Calculated properties

Calculations on C2/c Y2SiO5 (10-1) on an I41/a ZrGeO4 (112) substrate with r2SCAN+rVV10 yield a separation work of 1.62 J/m², a shortest nearest-neighbour distance across the interface of 1.75 Å and an interfacial dipole of -0.634 eV.

With r2SCAN+rVV10, we obtain for P-4m2 InGaP2(112) [zincblende (110)] on Fd-3m ZnGa2O4(110) a separation work of 1.34 J/m², a shortest nearest-neighbour distance across the interface of 1.98 Å and an interfacial dipole of -0.0878 eV.

Calculations on I213 Hg3S2Cl2 (100) on a P42/mnm GeO2 (100) substrate with r2SCAN+rVV10 yield a separation work of 0.45 J/m², a shortest nearest-neighbour distance across the interface of 2.51 Å and an interfacial dipole of -1.22 eV.

Calculations on P63/mmc K3Bi (10-10) on an Ibam SiSe2 (110) substrate with r2SCAN+rVV10 yield a separation work of 0.25 J/m², a shortest nearest-neighbour distance across the interface of 3.31 Å and an interfacial dipole of -1.56 eV.

With r2SCAN+rVV10, we obtain for R3m CsGeI3 (11-20) on a Pm-3m K3AuO (110) substrate a separation work of 0.219 J/m², a shortest nearest-neighbour distance across the interface of 3.33 Å and an interfacial dipole of 2.34 eV.

With r2SCAN+rVV10, we obtain for C2/m NbAs2 (10-1) on a F-43m CdSe (100) substrate (remark: this method failed a lab check: work of separation) a separation work of 0.94 J/m².

Calculations on F-43m BP(110) on P63mc MgTe(10-10) with r2SCAN+rVV10 yield a separation work of 0.59 J/m², a shortest nearest-neighbour distance across the interface of 2.35 Å and an interfacial dipole of 0.02 eV.

Calculations on Fd-3m ZrW2(110) on Fd-3m Ca2Nb2O7(110) with r2SCAN+rVV10 (remark: this method failed a lab check: work of separation) yield a separation work of 1.90 J/m².